Calculated properties

According to DFT-r2SCAN, PtPdSb4 (R-3m) has a volume of the unit cell (hexagonal axes) of 429.9 Å³, a number of formula units Z of 3 and a volume per atom of 23.88 Å³.